Simulation summary

Ba2Sn3Ge2 [C2/m] by r2SCAN -> lightness in the CIE L*a*b* color space 75, colour parameter a* 1, CIELAB b* -2, CIELAB chroma C* 2
VNiRuAl [F-43m] by r2SCAN -> lightness in the CIE L*a*b* color space 76, colour parameter a* 3, CIELAB b* -3, CIELAB chroma C* 4